DFT results

formula & space group & method & result \\
\hline
TlUCl$_5$ & C2/c & r2SCAN+U & electrons per atom (filled shells, Cl 3p) 5.3; band centre from the valence band top (filled shells, Cl 3p) -2.26 eV \\
Y$_3$Zn$_3$Sn$_2$ & Cmcm & r2SCAN & electrons per atom (filled shells, Sn 5p) 3.5; band centre from the Fermi level (filled shells, Sn 5p) -2.74 eV \\